DFT results

Ca3Pd7Zn2 [R-3m] | DFT (r2SCAN) | permittivity at 633 nm (ε1) -8.1 | permittivity at 633 nm (ε2) 18